Calculated properties

| compound | symmetry | case | theory | result |
|---|---|---|---|---|
| Ba2CrWO6 | I4/mmm | - | r²SCAN+U | energy above hull (E_hull) 55 meV atom⁻¹; calculated density 7.29 g cm⁻³ |
| BaSr₂TeSeS | P1 | SL with (m, n) = (1, 1) | PBEsol | formation enthalpy -1.96 eV per atom |